With DFT (PBEsol), we obtain for orthorhombic GeSi8C (Imm2) a unit-cell volume of 364.5 Å³ and a number of formula units Z of 2.

Calculations on Zr3NiSi4 (Pm) with PET-OMat-S (machine-learned potential) yield a unit-cell volume (Z = 1) of 133.0 Å³.

With DFT (r2SCAN), we obtain for monoclinic AgVO2F2 (P21/m) a unit-cell volume (Z = 2) of 157.1 Å³.

Calculations on FePb4 (P4/mcc) with PET-OMat-S (machine-learned potential) yield a unit-cell volume (Z = 2) of 281.0 Å³.

With DFT (r2SCAN), we obtain for monoclinic LaY5Al2O12 (Cm) a unit-cell volume (Z = 2) of 537.7 Å³ and a volume per atom of 13.44 Å³.

Calculations on triclinic SnSiGeO6 (P1) with DFT (r2SCAN) yield a unit-cell volume of 129.2 Å³ and a number of formula units Z of 1.

With DFT (r2SCAN), we obtain for PuGe2 (P6/mmm) (remark: not the ground state; doubtful: the cell isn't fully relaxed) a unit-cell volume (3 atoms) of 63.71 Å³.

Calculations on Mg2ZrO3 (P-3m1) with DFT (r2SCAN) yield a unit-cell volume of 743.0 Å³ and a number of formula units Z of 12.

Calculations on tetragonal CaSe2 (I4/mcm) with DFT (PBEsol) yield a unit-cell volume (Z = 4) of 283.9 Å³ and a volume per atom of 23.66 Å³.

Calculations on Sr3Ca (Pm-3m) with DFT (PBE) yield a unit-cell volume (4 atoms) of 206.7 Å³.

With DFT (r2SCAN), we obtain for tetragonal NaAgZnGeO4 (I-4) a unit-cell volume (Z = 2) of 213.4 Å³.

Calculations on cubic Sc2Si (Fm-3m) with DFT (PBE) yield a unit-cell volume (12 atoms) of 263.8 Å³ and a volume per atom of 21.98 Å³.